Computed values

When Au2BiSb [R-3m] is calculated with r²SCAN+rVV10 (remark: metallic, and in good metals electrons carry most of the heat), the K/G is 4.57, the longitudinal sound velocity is 3.09 km s⁻¹, the sound velocity v<sub>T</sub> (shear mode) is 1.27 km s⁻¹, the average sound velocity is 1.44 km s⁻¹, the Debye temperature T<sub>D</sub> is 149 K and the κ<sub>min</sub> is 0.38 W m⁻¹ K⁻¹.
We ran r²SCAN+rVV10 on cubic BaMoO<sub>3</sub>(110) deposited on monoclinic Pb<sub>2</sub>O<sub>3</sub>(100) (remark: this method failed a lab check: work of separation) and found that its work of separation is 0.846 J m-2.